We ran DFT (r2SCAN) on Nd7VO4Se8 [Pbam] and found that its total moment (4f moments not included) is 2 μB per formula unit and its μ₀M (excl. 4f moments) is 0.051 T. We ran r²SCAN+rVV10 on Rb3Tb3NpS8 [R-3m] and found that its total moment (4f moments not included) is 0.00 μB per formula unit. We ran DFT (r2SCAN) on Tm [R-3m] and found that its total moment (4f moments not included) is 0.00 μB per formula unit. When hexagonal ErMnO3 [P6_3cm] is calculated with r²SCAN+U, the total moment (4f moments not included) is 1.33 μB per formula unit and the μ₀M (excl. 4f moments) is 0.26 T.